A (111) film of Cs2ThI6 (about 14 Å thick (on the ordered crystal's own axes), with Cl for the outermost I) was studied in HSE12, where its electron affinity equals 1.62 eV.
Within HSE06+D3, C4H8I4Sn (P-421c) (+1% biaxial strain in the (110) plane) is found to have a calculated band gap of 4.24 eV.
Within r²SCAN, Sr2Ir3O8 (C2/m) is found to have a distance to the next valence band of its spin of 0.16 eV.
Au<sub>7</sub>As (Fm-3m) was studied in r²SCAN, where its states at the Fermi level per eV per atom of its element (Au 5d) equals 0.089, its states at the Fermi level per eV per atom of its element (As 4s) equals 0.039 and its states at the Fermi level per eV per atom of its element (As 4p) equals 0.61.
C15 ZrCo<sub>2</sub> was studied in r²SCAN, where its magnetisation equals 0.56 T and its spin polarisation at Fermi level equals 33 %.
Within r²SCAN+rVV10, 66.3SiO<sub>2</sub>-30.1SrO-3.6Al<sub>2</sub>O<sub>3</sub> glass (mol%) (remark: a learned potential made the glass; this method failed its lab check; its conductivities tend to be low) is found to have a Allen-Feldman thermal conductivity (600 K) of 0.837 W/(m K).
Electrons in cesium lead fluorocarbonate (CsPb(CO<sub>3</sub>)F) (P-6m2) was studied in HSE06 with spin–orbit coupling, where its Seebeck coefficient at 300 K (doping 1e+18 per cm³) equals -520 μV/K, its Seebeck coefficient at 300 K (doping 1e+19 per cm³) equals -324 μV/K, its Seebeck coefficient at 300 K (doping 1e+20 per cm³) equals -147 μV/K and its Seebeck coefficient at 300 K (doping 1e+21 per cm³) equals -46 μV/K.
C<sub>16</sub>H<sub>18</sub>CuN<sub>4</sub>O<sub>12</sub> (P-1) was studied in r²SCAN+rVV10, where its energy above hull equals 159 meV/atom, its cohesive energy equals 4.94 eV/atom and its density equals 1.95 g/cm³.
Tl(0001) on SrO(001) (rock salt structure) was studied in r²SCAN+rVV10 (remark: this method failed a lab check: a work of adhesion's change between two substrates), where its work of separation equals 0.56 J/m², its work of adhesion (at most twice the metal's surface energy) equals 0.56 J/m² and its contact angle equals 79 degrees.
ZrTiN (C2/m) was studied in r²SCAN, where its field gradient Vzz (Zr) equals -0.76 ×10²¹ V/m², its field gradient's asymmetry (Zr) equals 0.56, its quadrupole coupling size (Zr) equals 3.25 MHz, its highest NQR line (Zr) equals 0.926 MHz, its field gradient Vzz (Ti) equals 0.51 ×10²¹ V/m² and its field gradient's asymmetry (Ti) equals 0.99.
Within r²SCAN, the (110) facet of trivanadium tetrasulfide (V<sub>3</sub>S<sub>4</sub>) (C2/m) (12.2-Å-thick slab) (remark: not the ground state; doubtful) is found to have a calculated band gap of 0.00 eV.
Within r²SCAN+rVV10, Sn<sub>2</sub>Te<sub>3</sub>(101) (Pnma) (terminated by a half-occupied layer of Te over Te, a half-occupied layer of Te and Sn) is found to have a surface energy of 0.28 J/m2.